Computed values

amorphous Pb–W–Te–O (15.6 at.% Pb, 13.6 at.% W, 4.8 at.% Te and 66 at.% O) by r²SCAN+rVV10 (remark: a learned potential made the glass; the cells have voids; this method failed its lab check; its conductivities tend to be low) → thermal conductivity (Allen-Feldman, 300 K) 0.373 W/(m·K), thermal diffusivity at 300 K 0.198 mm²/s